First-principles data

Fe3C (R-3c) by r2SCAN → self-consistent anisotropy field in r2SCAN 1.3 T, self-consistent magnetic hardness κ in r2SCAN 0.57, self-consistent bound on the energy product in r2SCAN 788 kJ/m³, magnetisation μ0M in r2SCAN 1.99 T
WFe$_2$CoP$_2$ (Pmn2$_1$, no. 31) by r2SCAN → self-consistent anisotropy field in r2SCAN 8.2 T, self-consistent magnetic hardness κ in r2SCAN 2.27, self-consistent bound on the energy product in r2SCAN 128 kJ/m³, magnetisation μ0M in r2SCAN 0.80 T